DFT results

Formula; Space group; Method; Formation energy relative to the convex hull [meV per atom]; Atomization energy per atom [eV per atom]; N(E_F) [per eV per atom]; Band-structure Sommerfeld coefficient γ_band [mJ/(mol K²)]; Theoretical density [g/cm3]; Energy of formation including the spin-orbit interaction [eV per atom]
Ni2Pd6Au; C2/m, No. 12; r2SCAN meta-GGA; 15; 4.17; 0.73; 15.39; 12.16; -0.028